| crystal | symmetry | case | method | remark | result |
|---|---|---|---|---|---|
| Ca2BiVO6 | Cmc21 | - | r²SCAN | - | E_ST (electron) 0.94 eV; energy of the self-trapped electron level below the conduction band edge 1.95 eV; E_ST (electron localised on a metal or metalloid) 0.94 eV |
| TiCo4Al3 | I4/mmm | - | PET-OMat-S (machine-learned potential) | without LO-TO splitting | highest optical phonon frequency at Γ 376 cm^-1 |
| amorphous Si2N2O | - | Si_O, mean over sites | HSE | this method missed its lab check in oxides; a learned potential made the glass | E_t − E_V, vertical transition 0 → +1 0.80 eV; E_C − E_t, vertical transition 0 → +1 3.97 eV; E_t − E_V, vertical transition -1 → 0 1.62 eV; E_C − E_t, vertical transition -1 → 0 3.05 eV; E_t − E_V, vertical transition -1 → -2 4.63 eV; E_C − E_t, vertical transition -1 → -2 0.03 eV |
| tetragonal Cd3Mg2S4Te | I-4m2 | In_Cd, site 4e at 0 0 0.19 | r²SCAN+rVV10 with HSE06 band edges | further charges may be stable | number of singly occupied orbitals in the +1 charge state 0.00; number of singly occupied orbitals in the 0 charge state 1 |
| orthorhombic F4Li2Mg | Cmmm | - | HSE06+BSE | - | E_b (lowest direct exciton) 2.087 eV; lowest dipole-allowed exciton energy 8.046 eV; n at 589 nm including e–h interaction 1.427 |
| cubic BiF6NaRb2 | Fm-3m | - | r²SCAN | - | VB1–VB2 splitting 1.91 eV |
| rhombohedral CdSe5Zn4 | R3m | Li_Cd, in the growth that favours it most | r²SCAN with HSE06 band edges | further charges may be stable | formation energy (charge 0, Fermi level at VBM) 0.49 eV; formation energy (charge -1, Fermi level at VBM) 0.77 eV |
| rhombohedral CoFe3MnSc | R3m | - | GGA-PBEsol | - | ScMnFe4–ScMnCo4 mixing energy (F-43m endmembers as reference) -4.976 meV per atom; Hill-averaged Poisson ratio 0.285; polycrystalline longitudinal elastic wave velocity v_l 6.149 km s⁻¹; transverse sound velocity v_t of the polycrystalline aggregate 3.372 km s⁻¹; θ_D^el 481.3 K |
| monoclinic Ba2BiO6Sb | - | F_O, site 8j at 0.03 0.27 0.3 | HSE | - | transition level (1+/1−) above E_v 2.40 eV; transition level (1+/1−) below E_c 0.41 eV |
| orthorhombic GeO | Pca21 | holes | HSE06 with spin–orbit coupling | - | S at carrier concentration 1e+18 cm⁻³ and T = 600 K 584 μV/K; S at carrier concentration 1e+19 cm⁻³ and T = 600 K 386 μV/K; S at carrier concentration 1e+20 cm⁻³ and T = 600 K 195 μV/K; S at carrier concentration 1e+21 cm⁻³ and T = 600 K 55 μV/K |
| triclinic CsF8HgPd2 | P-1 | - | r²SCAN | - | electron effective mass in a direction tilted 2 degrees from the a axis 22 m_0 |
| orthorhombic LuMnSi | Pnma | - | r²SCAN | - | real permittivity ε′ at 633 nm 2.4; imaginary part of the dielectric constant at a wavelength of 633 nm 15 |